DFT results

We ran rVV10 on Ca2ICl3 [Cm] (remark: doubtful) and found that its mh* (harmonic average over directions) is 1.032 m_0.

We ran r²SCAN on Pt9NbTi2 [P4/mmm, #123] and found that its Fermi-level density of states g(EF) in the presence of SOC is 0.70 per eV per atom and its SOC-corrected cohesive energy is 5.94 eV/atom.